We ran DFT (r2SCAN) on the (21-34) surface of rhombohedral Gd3YO6 (R-3) (GdO2-terminated, with Gd beneath) and found that its local magnetic moment of the topmost Gd atoms is 6.77 μ_B.
We ran DFT (r2SCAN) on the (100) surface of cubic plutonium hexaboride (Pm-3m) (terminated by half a layer of Pu, with B beneath) and found that its local magnetic moment of the topmost Pu atoms is 4.72 μ_B.
When the (10-10) surface of hexagonal vanadium monoselenide (P6_3/mmc) (Se-terminated, with 2 V beneath) is calculated with DFT (r2SCAN), the local magnetic moment of the topmost V atoms is 2.34 μ_B.
When the (110) surface of cubic TiFeRhGa (F-43m) (TiFeRhGa-terminated, with TiFeRhGa beneath) is calculated with DFT (r2SCAN), the local magnetic moment of the topmost Fe atoms is 2.67 μ_B.